DFT results

Task: estimate the r2SCAN+rVV10 with HSE06 band edges result for As replacing Ge in Ge<sub>8</sub>Se<sub>7</sub>S (space group P-1) (site 2i at 0.35 0.46 0.12).
Answer: ZPL of the conduction-band-to-defect transition (initial charge state 0) 0.71 eV, Franck-Condon shift d<sub>FC</sub> for capture of an electron by a center of charge 0 0.50 eV, average vibrational quantum for electron capture by a centre of charge 0 6 meV, Huang–Rhys factor (lower bound) for electron capture in the 0 charge state 79.2 and classical barrier for electron capture by multiphonon emission at a center of charge 0 0.02 eV

Task: estimate the r2SCAN with HSE06 band edges result for a vacancy on the Al sublattice in GaAl<sub>2</sub>N<sub>3</sub> (space group Cm) (site 2a at 0.39 0 0.28).
Answer: ZPL of the conduction-band-to-defect transition (initial charge state -2) 1.77 eV, Franck-Condon shift d<sub>FC</sub> for capture of an electron by a center of charge -2 0.70 eV, average vibrational quantum for electron capture by a centre of charge -2 82 meV, Huang–Rhys factor (lower bound) for electron capture in the -2 charge state 8.5, classical barrier for electron capture by multiphonon emission at a center of charge -2 0.41 eV and PL peak position for radiative electron capture by the -2 charge state 1.07 eV

Q: What does r2SCAN+rVV10 with HSE06 band edges give for Se on the Zn site in Mg<sub>3</sub>ZnSe<sub>4</sub> (space group P-43m)?
A: The 0–0 transition energy for hole capture starting from charge state -1 is 2.21 eV, the relaxation energy for hole capture in charge state -1 is 1.07 eV, the average phonon energy for hole capture in charge state -1 is 16 meV, the lower limit on the Huang–Rhys factor for hole capture by a center of charge -1 is 65.8, the classical energy barrier for hole capture by multiphonon emission at charge -1 is 0.31 eV and the vertical emission energy for radiative hole capture by the -1 state is 1.15 eV.

Task: estimate the hybrid DFT (HSE06) result for W replacing Si in 3C-SiC (space group F-43m).
Answer: ZPL of the conduction-band-to-defect transition (initial charge state +2) 1.12 eV, Franck-Condon shift d<sub>FC</sub> for capture of an electron by a center of charge +2 0.35 eV, average vibrational quantum for electron capture by a centre of charge +2 102 meV, Huang–Rhys factor (lower bound) for electron capture in the +2 charge state 3.4, classical barrier for electron capture by multiphonon emission at a center of charge +2 0.43 eV and PL peak position for radiative electron capture by the +2 charge state 0.77 eV

Q: What does r2SCAN with HSE06 band edges give for the H interstitial in Sr<sub>4</sub>RhTaO<sub>8</sub> (space group Cmmm) (remark: further charges may be stable)?
A: The 0–0 transition energy for hole capture starting from charge state -1 is 2.42 eV, the relaxation energy for hole capture in charge state -1 is 1.15 eV, the average phonon energy for hole capture in charge state -1 is 80 meV, the classical energy barrier for hole capture by multiphonon emission at charge -1 is 0.35 eV, the vertical emission energy for radiative hole capture by the -1 state is 1.27 eV and the emission linewidth at room temperature for hole capture by the -1 charge state is 0.75 eV.

Q: What does r2SCAN with HSE06 band edges give for a Hf self-interstitial in Hf<sub>7</sub>ZrO<sub>16</sub> (space group P1)?
A: The 0–0 transition energy for hole capture starting from charge state +3 is 3.91 eV, the relaxation energy for hole capture in charge state +3 is 1.18 eV, the average phonon energy for hole capture in charge state +3 is 62 meV, the lower limit on the Huang–Rhys factor for hole capture by a center of charge +3 is 19.0, the classical energy barrier for hole capture by multiphonon emission at charge +3 is 1.58 eV and the vertical emission energy for radiative hole capture by the +3 state is 2.73 eV.

Task: estimate the r2SCAN+rVV10 with HSE06 band edges result for Cl replacing S in NbS<sub>3</sub> (space group P2<sub>1</sub>/c) (site 4e at 0.13 0.07 0.92).
Answer: 0–0 transition energy for hole capture starting from charge state -1 0.67 eV, relaxation energy for hole capture in charge state -1 0.15 eV, average phonon energy for hole capture in charge state -1 23 meV, lower limit on the Huang–Rhys factor for hole capture by a center of charge -1 6.9, classical energy barrier for hole capture by multiphonon emission at charge -1 0.43 eV and vertical emission energy for radiative hole capture by the -1 state 0.52 eV

Q: What does r2SCAN with HSE06 band edges give for La on Li's site in ferroelectric LiNbO3 (space group R3c) (remark: further charges may be stable)?
A: The ZPL of the conduction-band-to-defect transition (initial charge state +3) is 4.29 eV, the Franck-Condon shift d<sub>FC</sub> for capture of an electron by a center of charge +3 is 1.04 eV, the average vibrational quantum for electron capture by a centre of charge +3 is 63 meV, the Huang–Rhys factor (lower bound) for electron capture in the +3 charge state is 16.6, the classical barrier for electron capture by multiphonon emission at a center of charge +3 is 2.53 eV and the PL peak position for radiative electron capture by the +3 charge state is 3.25 eV.

Q: What does r2SCAN with HSE06 band edges give for B vacancy in Ca3SbBO3 (space group P63/mmc) (remark: further charges may be stable)?
A: The ZPL of the conduction-band-to-defect transition (initial charge state -2) is 1.89 eV, the Franck-Condon shift d<sub>FC</sub> for capture of an electron by a center of charge -2 is 0.73 eV, the average vibrational quantum for electron capture by a centre of charge -2 is 55 meV, the Huang–Rhys factor (lower bound) for electron capture in the -2 charge state is 13.2, the classical barrier for electron capture by multiphonon emission at a center of charge -2 is 0.46 eV and the PL peak position for radiative electron capture by the -2 charge state is 1.16 eV.

Q: What does r2SCAN with HSE06 band edges give for Li on Zn's site in Zn2GaPN4 (space group I-4) (site 2c at 0 0.5 0.25) (remark: further charges may be stable)?
A: The ZPL of the conduction-band-to-defect transition (initial charge state 0) is 3.34 eV, the Franck-Condon shift d<sub>FC</sub> for capture of an electron by a center of charge 0 is 0.66 eV, the average vibrational quantum for electron capture by a centre of charge 0 is 74 meV, the Huang–Rhys factor (lower bound) for electron capture in the 0 charge state is 9.0, the classical barrier for electron capture by multiphonon emission at a center of charge 0 is 2.72 eV and the PL peak position for radiative electron capture by the 0 charge state is 2.68 eV.

Q: What does r2SCAN with HSE06 band edges give for N replacing O in Sr<sub>2</sub>MgGe<sub>2</sub>O<sub>7</sub> melilite (site 2c at 0 0.5 0.82)?
A: The ZPL of the conduction-band-to-defect transition (initial charge state 0) is 3.08 eV, the Franck-Condon shift d<sub>FC</sub> for capture of an electron by a center of charge 0 is 1.15 eV, the average vibrational quantum for electron capture by a centre of charge 0 is 59 meV, the Huang–Rhys factor (lower bound) for electron capture in the 0 charge state is 19.4, the classical barrier for electron capture by multiphonon emission at a center of charge 0 is 0.82 eV and the PL peak position for radiative electron capture by the 0 charge state is 1.94 eV.

Q: What does r2SCAN with HSE06 band edges give for N replacing O in 9R perovskite BaSiO<sub>3</sub> (site 9e at 0.5 0 0)?
A: The ZPL of the conduction-band-to-defect transition (initial charge state 0) is 3.51 eV, the Franck-Condon shift d<sub>FC</sub> for capture of an electron by a center of charge 0 is 1.31 eV, the average vibrational quantum for electron capture by a centre of charge 0 is 68 meV, the Huang–Rhys factor (lower bound) for electron capture in the 0 charge state is 19.4, the classical barrier for electron capture by multiphonon emission at a center of charge 0 is 0.93 eV and the PL peak position for radiative electron capture by the 0 charge state is 2.20 eV.

Task: estimate the r2SCAN with HSE06 band edges result for Be on B's site in SrMgB2O5 (space group P21/c) (site 4e at 0.18 0.09 0.43).
Answer: ZPL of the conduction-band-to-defect transition (initial charge state 0) 5.00 eV, Franck-Condon shift d<sub>FC</sub> for capture of an electron by a center of charge 0 1.31 eV, average vibrational quantum for electron capture by a centre of charge 0 73 meV, Huang–Rhys factor (lower bound) for electron capture in the 0 charge state 17.8 and PL peak position for radiative electron capture by the 0 charge state 3.69 eV

Task: estimate the r2SCAN with HSE06 band edges result for F replacing O in Si<sub>5</sub>O(PO<sub>4</sub>)<sub>6</sub> (space group R-3) (site 18f at 0.06 0.21 0.96).
Answer: 0–0 transition energy for hole capture starting from charge state -1 4.37 eV, relaxation energy for hole capture in charge state -1 1.78 eV, average phonon energy for hole capture in charge state -1 78 meV, lower limit on the Huang–Rhys factor for hole capture by a center of charge -1 22.9, classical energy barrier for hole capture by multiphonon emission at charge -1 0.94 eV and vertical emission energy for radiative hole capture by the -1 state 2.59 eV

Task: estimate the r2SCAN with HSE06 band edges result for Mn on Li's site in LiTa3O8 (space group C2/c) (remark: further charges may be stable).
Answer: ZPL of the conduction-band-to-defect transition (initial charge state +2) 2.56 eV, Franck-Condon shift d<sub>FC</sub> for capture of an electron by a center of charge +2 1.14 eV, average vibrational quantum for electron capture by a centre of charge +2 69 meV, Huang–Rhys factor (lower bound) for electron capture in the +2 charge state 16.4, classical barrier for electron capture by multiphonon emission at a center of charge +2 0.44 eV and PL peak position for radiative electron capture by the +2 charge state 1.42 eV

Q: What does r2SCAN with HSE06 band edges give for Pb on Ga's site in beta-Ga2O3 (space group C2/m) (site 4i at 0.34 0 0.19)?
A: The 0–0 transition energy for hole capture starting from charge state 0 is 3.31 eV, the relaxation energy for hole capture in charge state 0 is 1.18 eV, the average phonon energy for hole capture in charge state 0 is 61 meV, the lower limit on the Huang–Rhys factor for hole capture by a center of charge 0 is 19.2 and the vertical emission energy for radiative hole capture by the 0 state is 2.13 eV.